{"formula": "RuNiSi2", "sg": "P21, No. 4", "xc": "PET-OMat-S (machine-learned potential)", "volume of the unit cell (8 atoms) [Å³]": 98.03}
{"formula": "AgNiCrF6", "sg": "P-31c, No. 163", "xc": "r2SCAN+U", "cell volume [Å³]": 244.4, "number of atoms in the cell": 18, "volume per atom [Å³]": 13.58}